DFT results

| formula | space group | functional | result |
|---|---|---|---|
| tetragonal Y2Pt4AgAl3 | P-4m2 | r²SCAN | electrons per atom (filled shells, Al 3p) 2.3; band centre from the Fermi level (filled shells, Al 3p) -3.60 eV |
| tetragonal Ag5Zn3 | P4/mmm | r²SCAN | electrons per atom (filled shells, Ag 4d) 9.9; band centre from the Fermi level (filled shells, Ag 4d) -5.15 eV; electrons per atom (filled shells, Zn 3d) 10; band centre from the Fermi level (filled shells, Zn 3d) -7.81 eV |
| tetragonal LaRhPtIn2 | P4/nmm | r²SCAN | electrons per atom (filled shells, Pt 5d) 9.0; band centre from the Fermi level (filled shells, Pt 5d) -3.24 eV; electrons per atom (filled shells, In 5s) 1.1; band centre from the Fermi level (filled shells, In 5s) -6.00 eV; electrons per atom (filled shells, In 5p) 2.0; band centre from the Fermi level (filled shells, In 5p) -2.87 eV |
| tetragonal SrAgSeF | P4/nmm | r²SCAN | electrons per atom (filled shells, Ag 4d) 9.9; band centre from the valence band top (filled shells, Ag 4d) -3.60 eV; electrons per atom (filled shells, Se 4p) 5.1; band centre from the valence band top (filled shells, Se 4p) -2.19 eV; electrons per atom (filled shells, F 2p) 5.8; band centre from the valence band top (filled shells, F 2p) -5.28 eV |